DFT results

NiCuBi6 (Pmn21) by r2SCAN -> volume of the conventional unit cell (Z = 2) 452.5 Å³, volume per atom 28.28 Å³